According to r²SCAN, Ta3NbC4 (space group Cmmm) has a bulk modulus of 330 GPa.
At the r²SCAN level, rock-salt TlCl shows a bulk modulus of 22 GPa. In the lab, TlCl (Pm-3m) shows a bulk modulus of 23.5 GPa.
At the r²SCAN+rVV10 level, Tl2Cu2SnS4 (space group Ibam) shows a bulk modulus of 42 GPa.
According to SevenNet-l3i5+D3(BJ) (machine-learned potential), rock-salt SrO has a bulk modulus of 86 GPa. When it is measured, the bulk modulus is 91.21 GPa (rock salt, single crystal, 298 K, adiabatic, ultrasonic pulse).
At the r²SCAN+rVV10 level, TiBe2C2 (space group P-3m1) shows a bulk modulus of 235 GPa.
At the PET-OMat-S (machine-learned potential) level, Mn4CoIr3Si4 (space group Pm) shows a bulk modulus of 156 GPa.
According to PET-OMAD-S (machine-learned potential), Cd4TeS3 (space group P-43m) has a bulk modulus of 53 GPa.
At the vdW-DF-cx level, ZnCdTe2 (space group P-4m2) shows a bulk modulus of 50 GPa.
According to PBEsol, rutile GeO2 (space group P42/mnm) has a bulk modulus of 231 GPa. Experimentally, it has a bulk modulus of 265 GPa (rutile type, K' fixed at 4, high-pressure X-ray diffraction).
At the PBEsol level, ZrTiC (space group R3m) shows a bulk modulus of 134 GPa.
According to r²SCAN, EuGeSi (space group P-3m1) has a bulk modulus of 60 GPa.
According to PBEsol, TaNbC2 (space group P-3m1) has a bulk modulus of 302 GPa.